First-principles data

According to r2SCAN with HSE06 band edges, $\mathrm{C_{N}}$ in Al1 N1 O1 Zn1 (Pmc2$_1$) has a PL FWHM (300 K, hole capture, initial charge -1) of 0.51 eV.

At the r2SCAN+U level, Al2 Co1 O4 (Fd$\bar{3}$m) shows a ΔE to next VB (same spin) of 0.20 eV.